Simulation summary

Hg₆HfMg (space group P-6m2) was studied in PET-MAD-S 1.6 (machine-learned potential), where its cell volume V (8 atoms) equals 172.6 Å³ and its volume per atom equals 21.58 Å³.
Within r2SCAN+U, Mn3Mo3O8 (space group C2/m) is found to have a cell volume V of 341.6 Å³, a number of formula units Z of 2 and a volume per atom of 12.20 Å³.
Cs3YBiSb (space group Pbcm) was studied in r²SCAN, where its conventional cell volume equals 1257 Å³, its number of formula units Z equals 4 and its volume per atom equals 52.39 Å³.
NbBa₃N₃ (space group P6₃/m) was studied in PBEsol, where its unit cell volume (Z = 2) equals 332.8 Å³.
Within r²SCAN, Nb₂Sr₃O₇ (space group Cmcm) is found to have a unit-cell volume of 671.0 Å³, a number of atoms in the cell of 48 and a volume per atom of 13.98 Å³.
PbHgSTe (space group R3m) was studied in MACE-MPA-0 (machine-learned potential) (remark: doubtful: it relaxed to a cell whose proportions differ from the given one's by over 8%), where its cell volume V (hexagonal axes, Z = 3) equals 429.1 Å³ and its volume per atom equals 35.76 Å³.
K₂CAs₂ (space group I4/mmm) was studied in PET-MAD-S 1.6 (machine-learned potential), where its volume of the conventional unit cell equals 425.8 Å³ and its number of formula units Z equals 2.
δ-gallium oxide was studied in MACE-MPA-0 (machine-learned potential), where its conventional cell volume (Z = 16) equals 824.2 Å³.
Within PBEsol, Zn₂CuSr₂Sb₃ (space group P6₃/mmc) is found to have a unit cell volume (Z = 2) of 415.9 Å³.
YSeF (space group Cmcm) was studied in HSE06, where its unit cell volume equals 264.8 Å³ and its number of atoms in the cell equals 12.
Within r²SCAN, ZrAg₂KCsS₄ (space group P2) is found to have a unit cell volume of 255.4 Å³ and a number of atoms in the cell of 9.
Mg₂Ge₂PBi₂As (space group C2) was studied in vdW-DF-cx, where its unit cell volume (16 atoms) equals 459.5 Å³.
Ta2VMn (space group P2/m) was studied in MACE-MPA-0 (machine-learned potential), where its volume of the unit cell (4 atoms) equals 61.37 Å³.
Within PET-MAD-S 1.6 (machine-learned potential), W2Mo (space group P-3m1) is found to have a cell volume V (Z = 1) of 47.59 Å³.
InAl2PBi2 (space group P3m1) was studied in r²SCAN, where its cell volume V equals 179.1 Å³, its number of formula units Z equals 1 and its volume per atom equals 29.85 Å³.
Ni₃Mg₄O₈ (space group I4/mmm) was studied in r2SCAN+U+rVV10, where its unit cell volume (30 atoms) equals 284.7 Å³.
Within PBEsol, Pd₄Zr₃As₄ (space group I-42m) is found to have a unit cell volume (Z = 2) of 436.3 Å³.
Within optB88-vdW, ZnCa₄ (space group I4/mmm) is found to have a conventional cell volume (Z = 2) of 350.0 Å³.
Fe₂Sr₃O₄Br₂ (space group I4/mmm) was studied in r2SCAN+rVV10, where its cell volume equals 375.1 Å³, its number of formula units Z equals 2 and its volume per atom equals 17.05 Å³.
Pd₂SbAs₂P (space group P2₁) was studied in r²SCAN, where its volume of the conventional unit cell equals 226.8 Å³ and its number of formula units Z equals 2.
AgNaC₂ (space group P-6m2) was studied in PBEsol, where its volume of the conventional unit cell (Z = 1) equals 87.21 Å³ and its volume per atom equals 21.80 Å³.
Within r²SCAN, PdMgK₂F₆ (space group Pmma) is found to have a conventional cell volume (Z = 2) of 282.2 Å³.
μ-Co₇Mo₆ was studied in EAM (force field), where its cell volume V (hexagonal axes, 39 atoms) equals 531.1 Å³ and its volume per atom equals 13.62 Å³.
HfCuF₂ (space group I4/mmm) was studied in r²SCAN, where its unit cell volume equals 247.8 Å³ and its number of atoms in the cell equals 16.